DFT-r2SCAN predicts that a (001)-oriented surface of Sr2Bi2O7 (Imma) (outermost layer a half layer of O, subsurface a half layer of Sr2Bi2, a half layer of O and O) has a surface energy γ of 1.24 J m-2.
DFT-r2SCAN predicts that Ag3Au12Zn (P4/mmm) has a reflectivity for light of wavelength 450 nm of 41 %, a reflectivity for light of wavelength 550 nm of 76 %, a reflectivity for light of wavelength 633 nm of 90 % and a reflectivity for light of wavelength 650 nm of 91 %.